Calculated properties

Task: estimate the SevenNet-0 (machine-learned potential) result for ordered Sc0.5Al0.5N (space group C2/m, no. 12).
Answer: volume of the conventional unit cell (16 atoms) 162.4 Å³ and volume per atom 10.15 Å³

Task: estimate the MACE-MPA-0 (machine-learned potential) result for Sn3CO8 (space group P3m1).
Answer: volume of the conventional unit cell (12 atoms) 276.8 Å³

Task: estimate the r2SCAN result for CuSnAsSe (space group R3m, no. 160).
Answer: volume of the conventional unit cell (hexagonal axes, Z = 3) 292.2 Å³

Q: What does r2SCAN give for NaLiLu2O4 (space group Pmma, no. 51)?
A: The volume of the conventional unit cell is 196.0 Å³, the number of formula units Z is 2 and the volume per atom is 12.25 Å³.